Computed values

HSE03 gives Ga2AuCu5 [No. 139] a volume of the conventional unit cell (Z = 2) of 216.0 Å³.

MACE-MPA-0 (machine-learned potential) gives silver gallium telluride (AgGaTe2) [No. 156] a unit cell volume of 112.4 Å³ and a number of atoms in the cell of 4.

MACE-MPA-0 (machine-learned potential) predicts that MnHg3Se4 [P-42m] has a unit-cell volume of 237.2 Å³ and a number of formula units Z of 1.

r2SCAN+rVV10 gives NpBaS3 [No. 62] a cell volume V of 553.6 Å³ and a number of atoms in the cell of 20.

GGA-PBEsol gives Al4GaPAs4 [No. 160] a unit-cell volume (hexagonal axes) of 670.9 Å³ and a number of formula units Z of 3.

r2SCAN+rVV10 predicts that Sc2STe2 [No. 166] has a unit cell volume (hexagonal axes) of 392.5 Å³ and a number of atoms in the cell of 15.

GGA-PBEsol predicts that Zr3Si3N8 [No. 146] has a conventional cell volume (hexagonal axes) of 489.0 Å³ and a number of atoms in the cell of 42.

GGA-PBEsol gives Cu15Pt [No. 187] a unit cell volume of 186.0 Å³, a number of atoms in the cell of 16 and a volume per atom of 11.62 Å³.